Computed values

Ac4Te5S (P21/m) by r2SCAN+rVV10 => calculated density 7.35 g/cc, decomposition energy (negative if stable) 33 meV atom⁻¹, E<sub>coh</sub> per atom 5.10 eV/atom
Al<sub>2</sub>MnPd<sub>3</sub> (P-3m1, #164) by r2SCAN meta-GGA => max. atomic moment 4.12 μ_B, volume magnetization μ<sub>0M</sub> 0.00 T, absolute DOS spin polarization at E<sub>F</sub> 0.0 %, E(lowest non-FM order) − E(FM) -36.1 meV per magnetic atom
As<sub>2</sub>Cl<sub>9</sub>Cs<sub>3</sub> (R3m, #160) by r2SCAN+rVV10 => net magnetization 0.00 μB per atom
ScTi5Te2 (P-4m2) by DFT (PBE) => calculated density 6.11 g/cc, decomposition energy (negative if stable) 192 meV atom⁻¹, E<sub>coh</sub> per atom 4.72 eV/atom, Fermi-level density of states 1.69 per eV per atom
NaVO2 (C2/m) by r2SCAN meta-GGA => calculated density 4.26 g/cc
rock-salt CaO (Fm-3m), +1.6% uniaxial strain along [111], other dimensions held by rev-vdW-DF2 => m<sub>h</sub>* (harmonic average over directions) 0.843 m0, elastic strain energy 2.381 meV atom⁻¹, uniaxial stress σ (positive in tension) 3.386 GPa
AlGaInP<sub>3</sub> (P3m1, #156) by DFT-LDA => heat of formation -0.39 eV/atom
FeH<sub>8</sub>Pu (Fm-3m, #225) by r2SCAN meta-GGA => volume 6.6 Å^3/atom